First-principles data

amorphous Ge50S35Te15
functional: r²SCAN+rVV10
remark: a learned potential made the glass
harmonic heat capacity (100 K): 0.238 J/(g K)
harmonic heat capacity (150 K): 0.293 J/(g K)
harmonic heat capacity (200 K): 0.323 J/(g K)
harmonic heat capacity (250 K): 0.339 J/(g K)
harmonic heat capacity (300 K): 0.349 J/(g K)
harmonic heat capacity (400 K): 0.359 J/(g K)

amorphous 40.8Al2O3–49.3SiO2–9.9BaO (mol%)
functional: r²SCAN+rVV10
remark: a learned potential made the glass
harmonic heat capacity (100 K): 0.235 J/(g K)
harmonic heat capacity (150 K): 0.376 J/(g K)
harmonic heat capacity (200 K): 0.498 J/(g K)
harmonic heat capacity (250 K): 0.599 J/(g K)
harmonic heat capacity (300 K): 0.681 J/(g K)
harmonic heat capacity (400 K): 0.799 J/(g K)

amorphous Hf68Ba19Al13 oxynitride with 31% N
functional: r²SCAN+rVV10
remark: a learned potential made the glass
harmonic heat capacity (100 K): 0.127 J/(g K)
harmonic heat capacity (150 K): 0.179 J/(g K)
harmonic heat capacity (200 K): 0.220 J/(g K)
harmonic heat capacity (250 K): 0.251 J/(g K)
harmonic heat capacity (300 K): 0.274 J/(g K)
harmonic heat capacity (400 K): 0.304 J/(g K)

amorphous Si0.76B0.24O0.545N0.89
functional: r²SCAN+rVV10
remark: a learned potential made the glass
harmonic heat capacity (500 K): 1.01 J/(g K)
harmonic heat capacity (600 K): 1.09 J/(g K)

amorphous Ga2O3
functional: r²SCAN+rVV10
remark: a learned potential made the glass
harmonic heat capacity (500 K): 0.587 J/(g K)
harmonic heat capacity (600 K): 0.609 J/(g K)

amorphous Si0.61La0.39O1.313N0.328
functional: r²SCAN+rVV10
remark: a learned potential made the glass
harmonic heat capacity (500 K): 0.567 J/(g K)
harmonic heat capacity (600 K): 0.595 J/(g K)

amorphous 46.8SnO2–30.9SiO2–16ZnO–6.4In2O3 (mol%)
functional: r²SCAN+rVV10
remark: a learned potential made the glass
harmonic heat capacity (100 K): 0.182 J/(g K)
harmonic heat capacity (150 K): 0.272 J/(g K)
harmonic heat capacity (200 K): 0.342 J/(g K)
harmonic heat capacity (250 K): 0.397 J/(g K)
harmonic heat capacity (300 K): 0.440 J/(g K)
harmonic heat capacity (400 K): 0.497 J/(g K)

amorphous 27.9Ta2O5–27.1Al2O3–45HfO2 (mol%)
functional: r²SCAN+rVV10
remark: a learned potential made the glass
harmonic heat capacity (100 K): 0.132 J/(g K)
harmonic heat capacity (150 K): 0.202 J/(g K)
harmonic heat capacity (200 K): 0.259 J/(g K)
harmonic heat capacity (250 K): 0.304 J/(g K)
harmonic heat capacity (300 K): 0.338 J/(g K)
harmonic heat capacity (400 K): 0.383 J/(g K)